First-principles data

- Al6 Ta1 W1 [P4/mmm]: r2SCAN meta-GGA density of states at the Fermi level with spin-orbit coupling 0.41 per eV per atom, atomization energy per atom with SOC 4.82 eV per atom
- Ni2ZnSb [Fm-3m]: r2SCAN meta-GGA bulk modulus B_0 147 GPa
- Ag2 Ca1 Se4 [I4_1/a]: DFT (PBEsol) ΔE_f -0.5 eV per atom
- S4 Se1 Zn5 [I-4m2]: r2SCAN meta-GGA (remark: signs depend on the cell's orientation) piezoelectric coefficient d15 -2.0 pC/N, piezoelectric coefficient d31 -1.0 pC/N